At the r²SCAN level, the (011) surface of Hf3B4 [Immm] (ending in half a plane of Hf over Hf and B) shows a vertical relaxation of surface hafnium (negative towards the centre of the slab) of -0.17 Å.

According to r²SCAN, CuNdSi (10-10) [P6₃/mmc] (terminated by half a layer of Nd, with CuSi beneath) has a vertical relaxation of surface neodymium (negative towards the centre of the slab) of -0.08 Å.

At the r²SCAN level, Co₂MoB₄ (011) [Immm] (terminated by half a layer of Mo, with Co beneath) shows a vertical relaxation of surface molybdenum (negative towards the centre of the slab) of -0.19 Å.

At the r2SCAN+rVV10 level, the (111) surface of RbAg3Te2 [C2/m] (ending in Ag over Te) shows a vertical relaxation of surface silver (negative towards the centre of the slab) of -0.53 Å.

According to r2SCAN+rVV10, the (110) surface of AsTe [Fm-3m] (ending in half a plane of AsTe over AsTe) has a vertical relaxation of surface arsenic (negative towards the centre of the slab) of -0.29 Å and a vertical relaxation of surface tellurium (negative towards the centre of the slab) of -0.19 Å.

According to r²SCAN, SnBa₂ (101) [Pnma] (BaSn-terminated, with Ba beneath) has a vertical relaxation of surface barium (negative towards the centre of the slab) of 0.17 Å and a vertical relaxation of surface tin (negative towards the centre of the slab) of -0.35 Å.

At the r²SCAN level, Mg₂SrBa₈ (010) [C2/m] (Mg2SrBa8-terminated, with Mg2SrBa8 beneath) shows a vertical relaxation of surface magnesium (negative towards the centre of the slab) of -0.27 Å and a vertical relaxation of surface strontium (negative towards the centre of the slab) of -0.48 Å.

At the r²SCAN level, Al₅Co₆Mn (021) [Cmmm] (terminated by half a layer of Al, with Co, Al, Co, Al, Co and Mn beneath) shows a vertical relaxation of surface aluminum (negative towards the centre of the slab) of -0.15 Å.

According to r²SCAN, the (001) surface of Hf2CuSi4 [Cmcm] (ending in Hf2CuSi4 over Hf2CuSi4) has a vertical relaxation of surface hafnium (negative towards the centre of the slab) of -0.10 Å and a vertical relaxation of surface copper (negative towards the centre of the slab) of -0.04 Å.

According to r²SCAN, langasite-type Zn₃La₃Ge₂SbO₁₄ (10-10) (O-terminated, with La beneath) has a vertical relaxation of surface oxygen (negative towards the centre of the slab) of -0.11 Å.

According to r²SCAN, CuNa₂As (110) [Cmcm] (Na-terminated, with As beneath) has a vertical relaxation of surface sodium (negative towards the centre of the slab) of -0.33 Å.

At the r²SCAN level, Sc₂CaS₃ (10-12) [P-3m1] (ScS-terminated, with CaS beneath) shows a vertical relaxation of surface scandium (negative towards the centre of the slab) of -0.25 Å and a vertical relaxation of surface sulfur (negative towards the centre of the slab) of 0.09 Å.